First-principles data

We ran r2SCAN meta-GGA on the Fe-Rh-Zn compound FeRh$_{6}$Zn$_{5}$ (space group Immm, orthorhombic) and found that its N_3d(E$_{F}$) of Fe in states/(eV·Fe atom) is 0.29, its N_4d(E$_{F}$) of Rh in states/(eV·Rh atom) is 0.60 and its N_3d(E$_{F}$) of Zn in states/(eV·Zn atom) is 0.018.